1. La8CoRh2Au (P2/m): r2SCAN meta-GGA PDOS(EF) of lanthanum 5d orbitals per eV per atom of La 0.83, PDOS(EF) of lanthanum 4f orbitals per eV per atom of La 0.078, PDOS(EF) of cobalt 3d orbitals per eV per atom of Co 0.30, PDOS(EF) of rhodium 4d orbitals per eV per atom of Rh 0.14, PDOS(EF) of gold 5d orbitals per eV per atom of Au 0.056
2. tetragonal ordered KIn₀.₅Ga₀.₅O₂ (I4̄): r2SCAN meta-GGA mean K Bader volume 19.1 Å³, mean In Bader volume 15.2 Å³, mean Ga Bader volume 9.3 Å³, mean O Bader volume 17.2 Å³
3. orthorhombic SrSn₅Te₇ (Cmcm): r²SCAN+rVV10 average Sr Bader charge 1.48 e, average Sn Bader charge 0.73 e, average Te Bader charge -0.73 e
4. rhombohedral Lu₂(SO₄)₃ (R3̄c): r2SCAN meta-GGA r²SCAN energy gap without spin-orbit interaction 6.67 eV
5. triclinic C₂₂H₃₀CoN₁₂O₈ (P1̄): r²SCAN+rVV10 minimum O–H interatomic distance 0.98 Å, minimum C–H interatomic distance 1.08 Å, minimum C–O interatomic distance 1.22 Å, shortest N–N bond length 1.31 Å, minimum C–N interatomic distance 1.33 Å, minimum Co–O interatomic distance 2.07 Å
6. zinc blende AlN, +4.5% uniaxial strain along [001]: G0W0+BSE n_BSE(589 nm) 2.192; vs lab value: unstrained AlN (wurtzite, P63mc): refractive index = 2.2 (300 K)
7. monoclinic Na₃Sr₂SbO₆ (C2/m): PBE0 optical dielectric constant 2.96, lowest zone-centre optical mode frequency 89 cm-1, highest zone-centre vibrational frequency including the LO shift 604 cm-1
8. rhombohedral LiMoO₂ (R3̄m): r²SCAN+U mean Li Bader volume 3.1 Å³, mean Mo Bader volume 11.8 Å³, mean O Bader volume 12.9 Å³
9. tetragonal SrMgAu₅ (I4̄m2): r2SCAN meta-GGA real part of the dielectric constant at a wavelength of 633 nm -12, imaginary part of the dielectric function at 633 nm 19
10. tetragonal Zr₃Cu₄Ge₆ (I4/mmm): r2SCAN meta-GGA reflectivity at 450 nm 49 %, reflectivity at 550 nm 56 %, reflectivity at 633 nm 58 %, reflectivity at 650 nm 59 %
11. trigonal CaSn₅ (P3̄m1), (0001)-oriented surface: r2SCAN meta-GGA workfunction 3.6 eV
12. tetragonal Pd₉Ga₂Te (P4/mmm): r2SCAN meta-GGA N(EF) including spin-orbit coupling 0.65 per eV per atom